DFT results

formula; functional; remark; result
AlN(11-20)/Sb2Te3(0001) interface; r²SCAN+rVV10; -; "W_sep 0.47 J/m2; minimum atom–atom distance between film and substrate 2.87 Å; interface dipole Δ 0.45 eV"
NiAl(110)/Ta2O5(100); r²SCAN+rVV10; this method failed its lab check; "W_sep 0.84 J/m2; work of adhesion (capped at twice the metal surface energy) 0.84 J/m2; equilibrium wetting angle θeq 125 degrees"